First-principles data

Gd2Pt4ZnSi3 (No. 115)
functional: r²SCAN
resistivity times mean free path along worst axis: 32.9 ×10⁻¹⁶ Ω m²

BaMoFeP2 (No. 119)
functional: r²SCAN
resistivity times mean free path along worst axis: 115 ×10⁻¹⁶ Ω m²
spin polarisation of current: -11 %

Sc4CBi2N (P-3m1)
functional: r²SCAN
resistivity times mean free path along worst axis: 121 ×10⁻¹⁶ Ω m²

Ba3Pd6In5 (No. 71)
functional: r²SCAN
resistivity times mean free path along worst axis: 26.6 ×10⁻¹⁶ Ω m²

PrRu2B2 (No. 70)
functional: r²SCAN
resistivity times mean free path along worst axis: 31.3 ×10⁻¹⁶ Ω m²

HfTi2C3 (No. 164)
functional: r²SCAN
resistivity times mean free path along worst axis: 25.2 ×10⁻¹⁶ Ω m²

MgTi3 (P-6m2)
functional: r²SCAN
resistivity times mean free path along worst axis: 33.3 ×10⁻¹⁶ Ω m²

Y2Cu3AuGa4 (P-4m2)
functional: r²SCAN
resistivity times mean free path along worst axis: 13.3 ×10⁻¹⁶ Ω m²

La4Mg3Co (No. 123)
functional: r²SCAN
resistivity times mean free path along worst axis: 45.7 ×10⁻¹⁶ Ω m²
spin polarisation of current: 26 %

HfZrB4 (No. 191)
functional: r²SCAN
resistivity times mean free path along worst axis: 27.0 ×10⁻¹⁶ Ω m²

Sr2Zn4Ga3Si (No. 115)
functional: r²SCAN
resistivity times mean free path along worst axis: 26.3 ×10⁻¹⁶ Ω m²

Sr2RhAg (No. 11)
functional: r²SCAN
resistivity times mean free path along worst axis: 78.4 ×10⁻¹⁶ Ω m²

Ac2Fe2Ge2C (No. 12)
functional: r²SCAN
resistivity times mean free path along worst axis: 214 ×10⁻¹⁶ Ω m²

TiPd5Ge (No. 123)
functional: r²SCAN
resistivity times mean free path along worst axis: 33.5 ×10⁻¹⁶ Ω m²

Sc4Mg3Co2 (No. 10)
functional: r²SCAN
resistivity times mean free path along worst axis: 35.5 ×10⁻¹⁶ Ω m²

Sr2Cu3Si5 (Ibam)
functional: r²SCAN
resistivity times mean free path along worst axis: 44.2 ×10⁻¹⁶ Ω m²